Ba(O₂)₃ (C2/c) | r²SCAN | cell volume V (Z = 4): 455.6 Å³
MnInOF₃ (Amm2) | r2SCAN+U | unit cell volume: 162.0 Å³ | number of atoms in the cell: 12
zirconium tantalum carbide (ZrTa₄C₅) (R-3m) | PBEsol | cell volume (hexagonal axes, Z = 3): 338.2 Å³
Ca-La-Y-Zn compound Ca₄LaY₃Zn₄ (Cm) | r2SCAN+SOC | cell volume V: 692.2 Å³ | number of formula units Z: 2
PdCu2Sn2 (P-6m2) | rVV10 | unit cell volume: 95.98 Å³ | number of formula units Z: 1
Sc-Co-Fe compound Sc₅Co₄Fe (P4/mmm) | PET-OMat-S (machine-learned potential) | volume of the unit cell: 151.7 Å³ | number of atoms in the cell: 10 | volume per atom: 15.17 Å³
Cs2HfBr3I3 (R3m) | PBEsol | unit cell volume (hexagonal axes): 1063 Å³ | number of formula units Z: 3
manganese(II) oxide (P4₂/mnm) | r2SCAN+U | cell volume V (Z = 4): 111.4 Å³ | volume per atom: 13.93 Å³
rock salt tantalum carbide (Fm-3m) | PBEsol | conventional cell volume (8 atoms): 87.72 Å³
sodium bismuth zinc sulfide (Na₃BiZnS₄) (R3m) | r2SCAN+rVV10 | conventional cell volume (hexagonal axes): 582.9 Å³ | number of atoms in the cell: 27 | volume per atom: 21.59 Å³
FeP3N6 (P63mc) | r2SCAN+rVV10 | conventional cell volume (Z = 2): 292.2 Å³
barium bismuth arsenide (Ba₂BiAs₅) (Cm) | r²SCAN | unit cell volume: 473.8 Å³ | number of formula units Z: 2